DFT results

compound, symmetry, functional, unit-cell volume (4 atoms) [Å³]
RuMnSe2, P-4m2, rVV10, 82.96